Computed values

- Ca3Ge5 in P-62m: r2SCAN elastic modulus c11 90.1 GPa, elastic modulus c12 22.2 GPa, elastic modulus c13 22.6 GPa, elastic modulus c33 99.3 GPa, elastic modulus c44 33.6 GPa
- Li₇SbO₆ in #146: HSE06 ion-clamped dielectric constant 2.92, refr. index 1.71, birefringence δ 0.026, optical reflectivity at photon energies below E_g 0.068, α_e 11.9 Å³ per formula unit
- Nb₃Fe₃C in #227: r2SCAN bulk elastic modulus 198 GPa
- film of Cu₃Al (100) [Pmmn] on CdTe (110) [F4̄3m]: r2SCAN+rVV10 (remark: this method failed a lab check: work of separation) work of separation 0.962 J m⁻²
- LaMg6In2 in P4/mmm: r2SCAN ε_2^inter(3 eV) 7.3, ε_2^inter(5 eV) 2.8
- Rb2NpNbO6 in Fm-3m: HSE06 theoretical VBM–CBM gap 2.53 eV
- BaBiTaO₆ in #163: r2SCAN modulus of elasticity in shear 33.4 GPa, tensile modulus 88.4 GPa, lateral contraction ratio ν 0.32, crystal density 6.92 g cm⁻³, B 72.7 GPa, universal anisotropic index 1.5
- Gd₂B₄O₉ in #2: r2SCAN minimum B–O interatomic distance 1.36 Å, minimum Gd–O interatomic distance 2.29 Å
- AgAuSe2 in P21/c: r2SCAN lightness in the CIE L*a*b* color space 73, CIELAB a* 0.00, b* (CIELAB color) 8, colour coordinate C* (CIELAB) 8
- AgSn₂Te₃ in #71, +2% uniaxial deformation along [010]: LDA DOS within ~0.2 eV of E_F 0.370 states/eV per atom, strain energy E_s 3.888 meV atom⁻¹, uniaxial stress (+ tensile, − compressive) 2.131 GPa
- In₂Ga₂PSbAsN in #6: r2SCAN theoretical VBM–CBM gap 0.00 eV
- AgCdInSe3 in Cc: HSE06 theoretical VBM–CBM gap 0.91 eV
- NH₄AsO₂ in #14: r2SCAN+rVV10 m*_DOS (electrons) 2.6 m_e, effective conduction band density of states (300 K) 1.1e+20 cm⁻³, energy offset of the second conduction band from the first 0.00 eV, hole mass 2.7 m_e, hole DOS mass m_dh 4.7 m_e, valence band effective density of states N_v at 300 K 2.6e+20 cm⁻³
- Ca₂ZrSnO₆ in #146, holes in the valence band: r2SCAN + SOC (remark: The holes are so heavy that they may hop rather than move in bands, which the calculation assumes) S (300 K, doping 1e+18 cm⁻³) 819 μV K⁻¹, S (300 K, doping 1e+19 cm⁻³) 621 μV K⁻¹, S (300 K, doping 1e+20 cm⁻³) 422 μV K⁻¹, S (300 K, doping 1e+21 cm⁻³) 225 μV K⁻¹
- La₃Co₄Si₄ in #71: r2SCAN La 5d partial density of states at the Fermi level per eV per La atom 0.59, La 4f partial density of states at the Fermi level per eV per La atom 0.077, Co 3d partial density of states at the Fermi level per eV per Co atom 0.83, Si 3p partial density of states at the Fermi level per eV per Si atom 0.41
- Cu₂O(SO₄) in #12: r2SCAN (remark: elastically unstable) elastic modulus c46 22.8 GPa
- Li₂CeAgBi₂ in #164: r2SCAN volume per atom 24.0 Å^3/atom
- Cr₂Co₅NiS₈ in #119: PBEsol formation enthalpy -0.55 eV/atom
- amorphous-SiO₂/mostly crystalline HfO₂ interface with an oxide layer of Ba at a dose of 10.9×10¹⁴ cations per cm²: r2SCAN with HSE06's opening (remark: a learned potential made the glass; this method failed its lab check) theoretical slab band-gap energy 4.036 eV
- SrCa₇Mn₅Ti₃O₂₂ in #1: r2SCAN+U theoretical E_g^dir 0.64 eV
- CuC₃₂N₈Cl₁₆ in #12: HSE06 theoretical VBM–CBM gap 1.18 eV
- Ca₂TiRuO₆(110) surface in #14: r2SCAN surface energy per unit area 1.48 J m⁻²
- Ca3Rh8B6 in Fmmm: r2SCAN energy of the highest-frequency phonon mode 88 meV
- Ni₉Sb₂As in #123: r2SCAN density of states at the Fermi level 0.92 per eV per atom
- MnGa₂ in #191: HSE06 total magnetic moment per atom 0.00 Bohr magnetons per atom
- FeAsP in #14: r2SCAN m*_DOS (electrons) 2.4 m_e, effective conduction band density of states (300 K) 9.2e+19 cm⁻³, energy offset of the second conduction band from the first 0.31 eV, hole mass 2.1 m_e, hole DOS mass m_dh 6.0 m_e, valence band effective density of states N_v at 300 K 3.7e+20 cm⁻³
- TlFeSbF₆ in #1: r2SCAN+U paramagnetic Curie temperature θ_p -0.47 K
- TiNb₃Ru₄ in #123: r2SCAN mean atoms-in-molecules (AIM) basin volume for Ti 9.1 Å³, mean atoms-in-molecules (AIM) basin volume for Nb 13.4 Å³, mean atoms-in-molecules (AIM) basin volume for Ru 18.7 Å³
- TlNpBr₅ in #15: r2SCAN+U E_hull 44 meV atom⁻¹, crystal density 5.06 g cm⁻³
- Hf₂TiAlN in #123: r2SCAN zz component of the Hf electric-field-gradient tensor in its principal axis system -33.4 ×10²¹ V/m², η_Q(Hf) 0.04, magnitude of e²qQ/h at the Hf site 2723 MHz, highest-frequency Hf NQR line 583 MHz, zz component of the Ti electric-field-gradient tensor in its principal axis system -10.1 ×10²¹ V/m², η_Q(Ti) 0.00
- MnIrPd₆ in #225: r2SCAN mean atoms-in-molecules (AIM) basin volume for Mn 10.7 Å³, mean atoms-in-molecules (AIM) basin volume for Ir 16.7 Å³, mean atoms-in-molecules (AIM) basin volume for Pd 15.1 Å³
- BaZnV₂O₇ in #14: r2SCAN elastic modulus c46 -2.2 GPa